Computed values

We ran r2SCAN meta-GGA on Y4Mg3Ir (space group P4/mmm) (remark: metallic, and in good metals electrons carry most of the heat) and found that its ratio of bulk modulus to shear modulus is 2.13, its longitudinal sound velocity vL is 4.17 km/s, its transverse acoustic velocity is 2.24 km/s, its mean acoustic wave velocity is 2.50 km/s, its Debye temp. is 253 K and its minimal lattice thermal conductivity (k_min) is 0.55 W m-1 K-1.
We ran r2SCAN meta-GGA on monoclinic RhNi2V2 (space group C2/m) (remark: metallic, and in good metals electrons carry most of the heat) and found that its ratio of bulk modulus to shear modulus is 2.56, its longitudinal sound velocity vL is 6.21 km/s, its transverse acoustic velocity is 3.15 km/s, its mean acoustic wave velocity is 3.53 km/s, its Debye temp. is 456 K and its minimal lattice thermal conductivity (k_min) is 1.3 W m-1 K-1.
We ran r2SCAN meta-GGA on tetragonal PtRhCrV (space group I-4m2) (remark: metallic, and in good metals electrons carry most of the heat) and found that its ratio of bulk modulus to shear modulus is 1.76, its longitudinal sound velocity vL is 5.42 km/s, its transverse acoustic velocity is 3.08 km/s, its mean acoustic wave velocity is 3.43 km/s, its Debye temp. is 424 K and its minimal lattice thermal conductivity (k_min) is 1.1 W m-1 K-1.
We ran r2SCAN meta-GGA on tetragonal Mn2Zr3Mg (space group P4/mmm) (remark: metallic, and in good metals electrons carry most of the heat) and found that its ratio of bulk modulus to shear modulus is 1.73, its longitudinal sound velocity vL is 4.85 km/s, its transverse acoustic velocity is 2.77 km/s, its mean acoustic wave velocity is 3.08 km/s, its Debye temp. is 336 K and its minimal lattice thermal conductivity (k_min) is 0.78 W m-1 K-1.
When VWCoIr (space group Pmmm) is calculated with r2SCAN meta-GGA (remark: metallic, and in good metals electrons carry most of the heat), the ratio of bulk modulus to shear modulus is 2.16, the longitudinal sound velocity vL is 5.40 km/s, the transverse acoustic velocity is 2.89 km/s, the mean acoustic wave velocity is 3.23 km/s, the Debye temp. is 405 K and the minimal lattice thermal conductivity (k_min) is 1.1 W m-1 K-1.
We ran r²SCAN+rVV10 on monoclinic ordered LaSb0.2P0.8 (space group C2/m) and found that its ratio of bulk modulus to shear modulus is 1.64, its longitudinal sound velocity vL is 4.93 km/s, its transverse acoustic velocity is 2.85 km/s, its mean acoustic wave velocity is 3.17 km/s, its Debye temp. is 307 K and its minimal lattice thermal conductivity (k_min) is 0.63 W m-1 K-1.
When rhombohedral Sn2PdSr (space group R-3m) is calculated with r2SCAN meta-GGA (remark: metallic, and in good metals electrons carry most of the heat), the ratio of bulk modulus to shear modulus is 2.07, the longitudinal sound velocity vL is 3.71 km/s, the transverse acoustic velocity is 2.01 km/s, the mean acoustic wave velocity is 2.24 km/s, the Debye temp. is 223 K and the minimal lattice thermal conductivity (k_min) is 0.48 W m-1 K-1.
We ran r2SCAN meta-GGA on orthorhombic PtPd2Nb (space group Pmmn) (remark: metallic, and in good metals electrons carry most of the heat) and found that its ratio of bulk modulus to shear modulus is 2.98, its longitudinal sound velocity vL is 4.95 km/s, its transverse acoustic velocity is 2.38 km/s, its mean acoustic wave velocity is 2.68 km/s, its Debye temp. is 320 K and its minimal lattice thermal conductivity (k_min) is 0.87 W m-1 K-1.